r²SCAN + SOC run on La3Ga5HfO14 (P321, #150), positive charge carriers (holes) finished: Seebeck coefficient at 600 K and a carrier concentration of 1e+18 cm⁻³ = 799 uV/K, Seebeck coefficient at 600 K and a carrier concentration of 1e+19 cm⁻³ = 601 uV/K, Seebeck coefficient at 600 K and a carrier concentration of 1e+20 cm⁻³ = 402 uV/K, Seebeck coefficient at 600 K and a carrier concentration of 1e+21 cm⁻³ = 203 uV/K
HSE06 + SOC run on Sr3As4 (Fdd2), holes finished: Seebeck coefficient at 600 K and a carrier concentration of 1e+18 cm⁻³ = 686 uV/K, Seebeck coefficient at 600 K and a carrier concentration of 1e+19 cm⁻³ = 488 uV/K, Seebeck coefficient at 600 K and a carrier concentration of 1e+20 cm⁻³ = 291 uV/K, Seebeck coefficient at 600 K and a carrier concentration of 1e+21 cm⁻³ = 111 uV/K